Simulation summary

SrSnF$_6$ [Fm$\bar{3}$m] by PBE0 → theoretical least direct gap 8.88 eV, density 3.16 g/cm³, energy above competing phases -83 meV/atom
KNaMnI4 [P-4] by DFT-r2SCAN → theoretical least direct gap 3.21 eV